Task: estimate the r2SCAN with HSE06 band edges result for a Ga_{Zn} center in orthorhombic Zn2GaO2N [Cmc21] (remark: further charges may be stable).
Answer: (+/0) charge transition level above the VBM 2.61 eV and (+/0) charge transition level below the CBM 0.03 eV

Q: What does DFT (r2SCAN) give for the B_{Si}–O_{i} pair in beta-Si3N4 (remark: B_Si–O_i(+1) can rearrange into a lower defect; B_Si–O_i(0) can rearrange into a lower defect; B_Si–O_i can rearrange into a lower defect)?
A: The (+/0) charge transition level above the VBM is 0.01 eV.

Q: What does r2SCAN with HSE06 band edges give for interstitial H in MgGa2GeN4 [I-42m]?
A: The (+/-) charge transition level above the VBM is 2.96 eV and the (+/-) charge transition level below the CBM is 0.47 eV.

Q: What does DD-RSH-CAM give for a V_{O} center in monoclinic BaMoO4 [P21/m] (2e site (0.8, 0.25, 0.79)) (remark: further charges may be stable)?
A: The (2+/+) charge transition level above the VBM is 4.58 eV, the (2+/+) charge transition level below the CBM is 2.98 eV, the (+/0) charge transition level above the VBM is 6.19 eV and the (+/0) charge transition level below the CBM is 1.38 eV.

Q: What does DD-RSH-CAM give for a V_{O} center in tetragonal BaSr2AlO4F [I4/mcm] (remark: further charges may be stable)?
A: The (-/2-) charge transition level above the VBM is 7.56 eV and the (-/2-) charge transition level below the CBM is 0.31 eV.

Q: What does r2SCAN+rVV10 with HSE06 band edges give for a V_{N} center in tetragonal ThNBr [P4/nmm] (remark: further charges may be stable)?
A: The (3+/2+) charge transition level above the VBM is 1.26 eV, the (3+/2+) charge transition level below the CBM is 2.36 eV, the (2+/+) charge transition level above the VBM is 2.18 eV and the (2+/+) charge transition level below the CBM is 1.45 eV.

Task: estimate the hybrid DFT (HSE06) result for a Mg_{Na} center in triclinic Na2Ba2UO2S4 [P-1] (remark: further charges may be stable).
Answer: (+/0) charge transition level above the VBM 1.18 eV and (+/0) charge transition level below the CBM 1.37 eV

Task: estimate the DD-RSH-CAM result for B on Te's site in alpha-GeTe [R3m].
Answer: (0/-) charge transition level above the VBM 0.00 eV, (0/-) charge transition level below the CBM 0.56 eV, (-/2-) charge transition level above the VBM 0.00 eV, (-/2-) charge transition level below the CBM 0.56 eV, (2-/3-) charge transition level above the VBM 0.00 eV and (2-/3-) charge transition level below the CBM 0.56 eV